DFT results

r2SCAN gives AsO5V (P1) a unit-cell volume (14 atoms) of 211.0 Å³ and a volume per atom of 15.07 Å³.